Computed values

With r2SCAN+U, we obtain for MnSn(BO3)2 in R-3 (at 600 K) a lattice thermal conductivity within one 100 nm grain (a) of 4.7 W/(m K), a lattice thermal conductivity within one 100 nm grain (b) of 4.7 W/(m K) and a lattice thermal conductivity within one 100 nm grain (c) of 2.8 W/(m K).